Simulation summary

| compound | space group | system | experiment | theory | remark | result |
|---|---|---|---|---|---|---|
| lanthanum scandate (LaScO3) | P-6m2 | - | - | vdW-DF-C09 | - | C13 49.17 GPa; C33 346.5 GPa; C44 22.57 GPa; ν_VRH 0.361; longitudinal wave velocity of the polycrystalline aggregate 6.226 km/s; transverse acoustic velocity vT in polycrystalline form 2.902 km/s |
| ErClF2 | P42/mnm | - | - | r²SCAN | 4f moments left out | net spin moment 0.00 μ_B/atom |
| YLiGe | P-62m | - | - | PBE | - | net spin moment 0.00 μ_B/atom |
| TaHfC2 | P4/nmm | - | - | PBE | - | average volume per atom 11.9 Å3/atom |
| AlMnTi | Imma | - | - | r²SCAN | - | highest magnetic moment on any atom 3.09 μB; μ_0M_s 0.42 T; unsigned degree of spin polarisation at EF 29 % |
| B2 AgMg | - | +2.4% (110) biaxial strain | unstrained AgMg (Pm-3m): resistivity = 4.873 μΩ cm | PBEsol | - | bulk resistivity at room temperature 4.3 μΩ cm |
| MoWS4 | Cm | two-dimensional structure, 1 monolayer | - | PBE+D3(BJ) | - | cleavage energy 0.54 J/m2 |
| AlNaGe3O8 | Cm | - | - | r²SCAN | - | E_f -2.14 eV/atom |